crystal & symmetry & method & remark & result \\
\hline
HfRu$_{2}$Ta$_{3}$O$_{12}$ & Cmm2 & r2SCAN meta-GGA & - & net magnetisation per formula unit 1.00 μB \\
Gd$_{3}$As$_{2}$Bi & P-3m1 & HSE06 hybrid DFT & another spin order may be lower & magnetic moment per formula unit 21.04 μB \\